r2SCAN predicts that Cu5P [Cmmm, orthorhombic] has an elastic tensor component C11 of 212 GPa, an elastic tensor component C12 of 132 GPa, an elastic tensor component C13 of 126 GPa, an elastic tensor component C22 of 197 GPa, an elastic tensor component C23 of 129 GPa and an elastic tensor component C33 of 209 GPa. r2SCAN+rVV10 gives amorphous Ge39Si11S50 (remark: a learned potential made the glass; its conductivities tend to be high) a Cahill–Pohl κ_min at 300 K of 0.47 W m-1 K-1, a high-temperature amorphous limit of thermal conductivity (Cahill–Pohl) of 0.49 W m-1 K-1, a longitudinal sound velocity vl of 3.44 km s⁻¹ and a shear wave speed of 1.96 km s⁻¹. r2SCAN gives CoPtP [P4/nmm, tetragonal] a cobalt 3d density of states at the Fermi energy per eV per cobalt atom of 0.50, a platinum 5d density of states at the Fermi energy per eV per platinum atom of 0.074 and a phosphorus 3p density of states at the Fermi energy per eV per phosphorus atom of 0.096. r2SCAN+rVV10 predicts that Zn2As2O7 [C2/c, monoclinic] has a maximum acousto-optic figure of merit M2 for longitudinal waves of 10.96 10⁻¹⁵ s³/kg, a maximum n⁷p²/(ρv) for Brillouin scattering of 78.0 10⁻⁹ m² s/kg, a pressure coefficient of the mean refractive index of 8.06 10⁻³ per GPa and a stress-optical constant C_max of 9.60 per TPa. r2SCAN+rVV10 predicts that (Ga0.74Al0.26)2O3 glass (remark: a learned potential made the glass; this method failed its lab check; its conductivities tend to be low) has a κAF at 100 K of 0.476 W m-1 K-1, a κAF at 150 K of 0.665 W m-1 K-1, a κAF at 200 K of 0.797 W m-1 K-1, a κAF at 250 K of 0.890 W m-1 K-1, a κAF at 400 K of 1.04 W m-1 K-1 and a κAF at 500 K of 1.09 W m-1 K-1. LAK predicts that AgZn2BO4 [I-42m] (remark: doubtful: it includes the strain energy of another functional's geometry) has an enthalpy of formation of -1.7 eV/atom. r2SCAN predicts that ZnInGa6 [P4/mmm, tetragonal] has a principal EFG component Vzz at the Zn site of -0.60 ×10²¹ V/m², a Zn quadrupolar asymmetry parameter ηQ of 0.00, a modulus of the zinc nuclear quadrupole coupling e²Qq/h of 1.77 MHz, a highest nuclear quadrupole resonance frequency of zinc of 0.530 MHz, a principal EFG component Vzz at the In site of 1.64 ×10²¹ V/m² and an In quadrupolar asymmetry parameter ηQ of 0.00. r2SCAN+rVV10 shifted to the HSE06 gap gives C3H8NaO6P [P2_1/c, monoclinic] a RI (long-wavelength limit) of 1.58, an ε_inf of 2.49, a real part of the complex refractive index at 589 nm of 1.59, a birefringence Δn at long wavelengths of 0.047, a birefringence Δn at 589 nm of 0.048 and an Abbe number of 59. HSE06 predicts that Tl2CaBr8 [C2/m] has a calculated band gap of 2.3 eV. HSE06 predicts that a neutral Cu-on-Hf antisite in HfCuZn [P-6m2] (36-atom cell) has a density of electronic states g(E) within roughly 0.4 eV on either side of the Fermi level of 0.541 states/eV per atom. GAM gives Ca4BiTe2Br [I4/mmm] a frequency of the lowest Γ-point optical mode (negative values denote imaginary frequencies) of 46.35 1/cm. r2SCAN gives CaPt3Al2 [P6/mmm, hexagonal] a bulk modulus B of 147 GPa. PBEsol gives CdTiN2 [I-42d, tetragonal] (on the lattice of ZnTiN2) a calculated band gap of 1.5 eV. r2SCAN gives Bi2SiO5 [Cmc2_1, orthorhombic] a shear elastic modulus of 51 GPa and a Young's modulus of 125 GPa. r2SCAN+rVV10 predicts that KNa2MnS4 [I-42m, tetragonal] has a Neel temperature of 27 K, a mean-field transition temperature TMF of 36 K, a Weiss temperature of -46 K, a magnon bandwidth W of 11 meV, a highest magnon speed of 6.4 km s⁻¹ and a minimum spin-wave velocity of 5.0 km s⁻¹. optB88-vdW gives Rh3Pb2S2 [R-3m, rhombohedral] (-0.8% biaxial strain in the (0001) plane) a density of electronic states g(E) within roughly 0.2 eV on either side of the Fermi level of 0.490 states/eV per atom, a strain energy per atom of 1.125 meV per atom and a mean in-plane stress σ∥ (positive = tensile) of -1.452 GPa.